Computed values

DFT (r2SCAN) run on tetragonal Sc₂Mg₂CuAu₂Zn (P4̄m2, #115) finished: principal component of the electric field gradient at the zinc site = -0.06 ×10²¹ V/m², (V_xx − V_yy)/V_zz at the Zn site = 0.00, modulus of the zinc nuclear quadrupole coupling e²Qq/h = 0.181 MHz, Zn NQR frequency ν_NQR (highest line) = 0.054 MHz
r2SCAN+rVV10 run on tetragonal Tl₂BaSnSe₄ (I4̄2m, #121) finished: principal component of the electric field gradient at the tin site = 0.34 ×10²¹ V/m², (V_xx − V_yy)/V_zz at the Sn site = 0.00, principal component of the electric field gradient at the selenium site = 29.7 ×10²¹ V/m², (V_xx − V_yy)/V_zz at the Se site = 0.07
DFT (r2SCAN) run on orthorhombic LaRh₅P₃ (Cmcm, #63) finished: principal component of the electric field gradient at the lanthanum site = 3.68 ×10²¹ V/m², (V_xx − V_yy)/V_zz at the La site = 0.08, modulus of the lanthanum nuclear quadrupole coupling e²Qq/h = 18.3 MHz, La NQR frequency ν_NQR (highest line) = 3.92 MHz
r2SCAN+rVV10 run on triclinic C₁₈H₁₅F₄IrNO (P1̄, #2) finished: principal component of the electric field gradient at the nitrogen site = -8.18 ×10²¹ V/m², (V_xx − V_yy)/V_zz at the N site = 0.27, modulus of the nitrogen nuclear quadrupole coupling e²Qq/h = 4.04 MHz, N NQR frequency ν_NQR (highest line) = 3.31 MHz, principal component of the electric field gradient at the oxygen site = -1.88 ×10²¹ V/m²
r2SCAN+rVV10 run on triclinic C₁₂H₁₈BrN₄O₃Re (P1̄, #2) finished: principal component of the electric field gradient at the rhenium site = -4.61 ×10²¹ V/m², (V_xx − V_yy)/V_zz at the Re site = 0.87, modulus of the rhenium nuclear quadrupole coupling e²Qq/h = 216 MHz, Re NQR frequency ν_NQR (highest line) = 58.4 MHz, principal component of the electric field gradient at the bromine site = 4.87 ×10²¹ V/m², (V_xx − V_yy)/V_zz at the Br site = 0.73
DFT (r2SCAN) run on monoclinic V₂IrGe (P2₁/m, #11) finished: principal component of the electric field gradient at the germanium site = 3.33 ×10²¹ V/m², (V_xx − V_yy)/V_zz at the Ge site = 0.27, modulus of the germanium nuclear quadrupole coupling e²Qq/h = 15.8 MHz, Ge NQR frequency ν_NQR (highest line) = 2.61 MHz
DFT (r2SCAN) run on orthorhombic MgInSn₂ (Cmcm, #63) finished: principal component of the electric field gradient at the magnesium site = -0.42 ×10²¹ V/m², (V_xx − V_yy)/V_zz at the Mg site = 0.14, modulus of the magnesium nuclear quadrupole coupling e²Qq/h = 2.04 MHz, Mg NQR frequency ν_NQR (highest line) = 0.610 MHz, principal component of the electric field gradient at the indium site = 2.84 ×10²¹ V/m², (V_xx − V_yy)/V_zz at the In site = 0.71
DFT (r2SCAN) run on monoclinic FeNiP₆ (C2/m, #12) finished: principal component of the electric field gradient at the iron site = -2.62 ×10²¹ V/m², (V_xx − V_yy)/V_zz at the Fe site = 0.18, principal component of the electric field gradient at the nickel site = -3.28 ×10²¹ V/m², (V_xx − V_yy)/V_zz at the Ni site = 0.27, modulus of the nickel nuclear quadrupole coupling e²Qq/h = 12.9 MHz, Ni NQR frequency ν_NQR (highest line) = 6.51 MHz
DFT (r2SCAN) run on monoclinic Sr₂Ca₃Pt₂ (C2/m, #12) finished: principal component of the electric field gradient at the strontium site = 3.81 ×10²¹ V/m², (V_xx − V_yy)/V_zz at the Sr site = 0.17, modulus of the strontium nuclear quadrupole coupling e²Qq/h = 28.1 MHz, Sr NQR frequency ν_NQR (highest line) = 4.68 MHz
r2SCAN+rVV10 run on orthorhombic InGaSn₂S₅ (Cmc2₁, #36) finished: principal component of the electric field gradient at the indium site = 3.22 ×10²¹ V/m², (V_xx − V_yy)/V_zz at the In site = 0.18, modulus of the indium nuclear quadrupole coupling e²Qq/h = 60.2 MHz, In NQR frequency ν_NQR (highest line) = 10.0 MHz, principal component of the electric field gradient at the gallium site = -3.70 ×10²¹ V/m², (V_xx − V_yy)/V_zz at the Ga site = 0.38
DFT (r2SCAN) run on orthorhombic LaAlGe₂ (Cmcm, #63) finished: principal component of the electric field gradient at the lanthanum site = 6.26 ×10²¹ V/m², (V_xx − V_yy)/V_zz at the La site = 0.54, modulus of the lanthanum nuclear quadrupole coupling e²Qq/h = 31.2 MHz, La NQR frequency ν_NQR (highest line) = 6.48 MHz, principal component of the electric field gradient at the aluminum site = -0.81 ×10²¹ V/m², (V_xx − V_yy)/V_zz at the Al site = 0.05
DFT (r2SCAN) run on hexagonal La₆In₂Sb (P6̄2m, #189) finished: principal component of the electric field gradient at the indium site = 8.66 ×10²¹ V/m², (V_xx − V_yy)/V_zz at the In site = 0.00, modulus of the indium nuclear quadrupole coupling e²Qq/h = 162 MHz, In NQR frequency ν_NQR (highest line) = 26.9 MHz, principal component of the electric field gradient at the antimony site = -4.79 ×10²¹ V/m², (V_xx − V_yy)/V_zz at the Sb site = 0.00
DFT (r2SCAN) run on hexagonal SrNiAs (P6₃/mmc, #194) finished: principal component of the electric field gradient at the strontium site = -3.80 ×10²¹ V/m², (V_xx − V_yy)/V_zz at the Sr site = 0.00, modulus of the strontium nuclear quadrupole coupling e²Qq/h = 28.0 MHz, Sr NQR frequency ν_NQR (highest line) = 4.67 MHz, principal component of the electric field gradient at the arsenic site = -2.24 ×10²¹ V/m², (V_xx − V_yy)/V_zz at the As site = 0.00
DFT (r2SCAN) run on tetragonal AgGaAl (I4mm, #107) finished: principal component of the electric field gradient at the silver site = 0.13 ×10²¹ V/m², (V_xx − V_yy)/V_zz at the Ag site = 0.00, principal component of the electric field gradient at the gallium site = -1.04 ×10²¹ V/m², (V_xx − V_yy)/V_zz at the Ga site = 0.00, modulus of the gallium nuclear quadrupole coupling e²Qq/h = 4.32 MHz, Ga NQR frequency ν_NQR (highest line) = 2.16 MHz
DFT (r2SCAN) run on tetragonal Hf₂Pd₉Bi (P4/mmm, #123) finished: principal component of the electric field gradient at the hafnium site = -1.33 ×10²¹ V/m², (V_xx − V_yy)/V_zz at the Hf site = 0.00, modulus of the hafnium nuclear quadrupole coupling e²Qq/h = 108 MHz, Hf NQR frequency ν_NQR (highest line) = 23.2 MHz, principal component of the electric field gradient at the bismuth site = 13.7 ×10²¹ V/m², (V_xx − V_yy)/V_zz at the Bi site = 0.00
DFT (r2SCAN) run on Eu3WO6(BO3) (P63) finished: principal component of the electric field gradient at the tungsten site = -42.0 ×10²¹ V/m², (V_xx − V_yy)/V_zz at the W site = 0.00, principal component of the electric field gradient at the boron site = 2.72 ×10²¹ V/m², (V_xx − V_yy)/V_zz at the B site = 0.00, modulus of the boron nuclear quadrupole coupling e²Qq/h = 2.67 MHz, B NQR frequency ν_NQR (highest line) = 1.34 MHz
DFT (r2SCAN) run on monoclinic MgCdS₂ (C2/m, #12) finished: principal component of the electric field gradient at the magnesium site = 0.111 ×10²¹ V/m², (V_xx − V_yy)/V_zz at the Mg site = 0.95, modulus of the magnesium nuclear quadrupole coupling e²Qq/h = 0.536 MHz, Mg NQR frequency ν_NQR (highest line) = 0.143 MHz, principal component of the electric field gradient at the cadmium site = -0.64 ×10²¹ V/m², (V_xx − V_yy)/V_zz at the Cd site = 0.83
r2SCAN+rVV10 run on orthorhombic Sr₂BiGaTe₅ (Cmc2₁, #36) finished: principal component of the electric field gradient at the bismuth site = -10.3 ×10²¹ V/m², (V_xx − V_yy)/V_zz at the Bi site = 0.45, modulus of the bismuth nuclear quadrupole coupling e²Qq/h = 105 MHz, Bi NQR frequency ν_NQR (highest line) = 17.3 MHz, principal component of the electric field gradient at the gallium site = -3.26 ×10²¹ V/m², (V_xx − V_yy)/V_zz at the Ga site = 0.40
DFT (r2SCAN) run on SrAg2HfF8 (Pmmm) finished: principal component of the electric field gradient at the silver site = 4.33 ×10²¹ V/m², (V_xx − V_yy)/V_zz at the Ag site = 0.44, principal component of the electric field gradient at the strontium site = 6.97 ×10²¹ V/m², (V_xx − V_yy)/V_zz at the Sr site = 0.84, modulus of the strontium nuclear quadrupole coupling e²Qq/h = 51.4 MHz, Sr NQR frequency ν_NQR (highest line) = 8.05 MHz
r2SCAN+rVV10 run on triclinic HgIn₂ThBr₆ (P1, #1) finished: principal component of the electric field gradient at the thorium site = 6.94 ×10²¹ V/m², (V_xx − V_yy)/V_zz at the Th site = 0.66, modulus of the thorium nuclear quadrupole coupling e²Qq/h = 522 MHz, Th NQR frequency ν_NQR (highest line) = 146 MHz
r2SCAN+U run on monoclinic ScMoO₂ (C2/c, #15) finished: principal component of the electric field gradient at the scandium site = 3.60 ×10²¹ V/m², (V_xx − V_yy)/V_zz at the Sc site = 0.17, modulus of the scandium nuclear quadrupole coupling e²Qq/h = 19.1 MHz, Sc NQR frequency ν_NQR (highest line) = 4.09 MHz, principal component of the electric field gradient at the molybdenum site = -17.4 ×10²¹ V/m², (V_xx − V_yy)/V_zz at the Mo site = 0.08
DFT (r2SCAN) run on tetragonal CaO₂ (calcium peroxide) (I4/mmm, #139) finished: principal component of the electric field gradient at the calcium site = 1.23 ×10²¹ V/m², (V_xx − V_yy)/V_zz at the Ca site = 0.00, modulus of the calcium nuclear quadrupole coupling e²Qq/h = 1.22 MHz, Ca NQR frequency ν_NQR (highest line) = 0.261 MHz, principal component of the electric field gradient at the oxygen site = 30.0 ×10²¹ V/m², (V_xx − V_yy)/V_zz at the O site = 0.00
DFT (r2SCAN) run on Pd8AuSn6 (R-3) finished: principal component of the electric field gradient at the tin site = -4.53 ×10²¹ V/m², (V_xx − V_yy)/V_zz at the Sn site = 0.32
DFT (r2SCAN) run on tetragonal La₂HfN₂Se₂ (I4/mmm, #139) finished: principal component of the electric field gradient at the selenium site = 2.88 ×10²¹ V/m², (V_xx − V_yy)/V_zz at the Se site = 0.00